O on a lattice site (O_B) (7-fold site) in alpha-rhombohedral boron (1 out of 48) was studied in DFT-PBEsol, where its net spin moment of the cell equals 1 μB and its largest spin moment on one atom equals 0.185 μB.

Within r2SCAN+U+rVV10 shifted to the HSE06 gap, tetragonal Rb3Mn2I2Cl5 (I4/mmm, no. 139) is found to have a refractive index at 589 nm (across c) of 1.83 and a refractive index at 589 nm (along c) of 1.87.

Within r2SCAN+U, monoclinic Y2CoPtO6 (P21/c, no. 14) is found to have a field gradient Vzz (Y) of -8.55 ×10²¹ V/m², a field gradient's asymmetry (Y) of 0.42, a field gradient Vzz (Co) of 9.52 ×10²¹ V/m², a field gradient's asymmetry (Co) of 0.66, a quadrupole coupling size (Co) of 96.7 MHz and a highest NQR line (Co) of 19.8 MHz.

monoclinic Cs2Au2Hg (C2/c, no. 15) was studied in DFT-r2SCAN, where its electrons per atom (filled shells, Cs 5p) equals 6.0, its band centre from the valence band top (filled shells, Cs 5p) equals -10.00 eV, its electrons per atom (filled shells, Au 5d) equals 9.9, its band centre from the valence band top (filled shells, Au 5d) equals -3.67 eV, its electrons per atom (filled shells, Hg 5d) equals 10 and its band centre from the valence band top (filled shells, Hg 5d) equals -7.16 eV.

Within DFT-r2SCAN, rhombohedral Li7Mg6 (R-3m, no. 166) is found to have a calculated band gap of 0.00 eV.

monoclinic Mg4Zn3Sb2O12 (C2/c, no. 15) was studied in DFT-r2SCAN, where its elastic constant (C46) equals 6.2 GPa.

Within r2SCAN+rVV10, cubic Rb2LiDyBr6 (Fm-3m, no. 225) is found to have a nearest neighbours (Li–Br) of 2.67 Å, a nearest neighbours (Dy–Br) of 2.76 Å and a nearest neighbours (Rb–Br) of 3.84 Å.

Within Boltzmann equation in PET-MAD, on a structure that the potential relaxed and DFT didn't, orthorhombic HfSi2O3N2 (Pbam, no. 55) (temperature: 300, grain: 20) is found to have a mean lattice thermal conductivity at 300 K by the Boltzmann equation in a learned potential of 24.46 W/(m K), a mean lattice thermal conductivity with one isotope of each element at 300 K by the Boltzmann equation in a learned potential of 24.67 W/(m K), a mean width of the phonons, as a share of their frequency, at 300 K by the Boltzmann equation in a learned potential of 0.87 %, a share of the lattice thermal conductivity that is tunnelling between modes at 300 K by the Boltzmann equation in a learned potential of 0.96 %, a share of the heat-carrying phonons' scattering that is by four-phonon collisions at 300 K by the Boltzmann equation in a learned potential of 5.8 % and a free path beyond which half of the heat is carried at 300 K by the Boltzmann equation in a learned potential of 86.6 nm.

Bi0.7Nb0.14Ta0.09Ti0.07O1.765 glass was studied in r2SCAN+rVV10 (remark: a learned potential made the glass; this method failed its lab check; its conductivities tend to be low), where its Allen-Feldman thermal conductivity (600 K) equals 0.647 W/(m K).

Within r2SCAN+rVV10, Im-3m Li(110) grown on Pnma Ru2Si(010) is found to have a work of separation of 2.27 J/m², a shortest distance across of 2.56 Å and a contact potential of -1.62 eV.

Within DFT-HSE06, monoclinic Ag2AuAlF6 (C2/m, no. 12) is found to have an electronic permittivity of 3.24, a refractive index of 1.80, a birefringence of 0.291, a reflectance below the gap of 0.082 and an electronic polarisability of 13.8 Å³ per formula unit.

Within DFT-r2SCAN, orthorhombic Dy6Co2Ga (Immm, no. 71) is found to have a shear modulus of 29.7 GPa, a Young's modulus of 75.9 GPa, a Poisson ratio of 0.28, a density of 8.97 g/cm³, a hydrostatic bulk modulus of 56.6 GPa and a universal anisotropy index of 0.03.

orthorhombic Ti2W3O12 (Pbcn, no. 60) (cell parameters taken from In2W3O12) was studied in DFT-r2SCAN, where its net moment equals 0.12 μB per atom.

Within DFT-r2SCAN, monoclinic Cu2Ni3Sn2 (Cm, no. 8) is found to have a calculated band gap of 0.00 eV.

orthorhombic Ca3TaAs3O (Pnma, no. 62) was studied in DFT-r2SCAN, where its calculated band gap equals 1.59 eV.

Within DFT-HSE06, rhombohedral SrIn2SnO6 (R3, no. 146) is found to have a calculated least direct gap of 3.13 eV, a calculated band gap with spin-orbit coupling of 3.01 eV and a calculated least direct gap with spin-orbit coupling of 3.12 eV.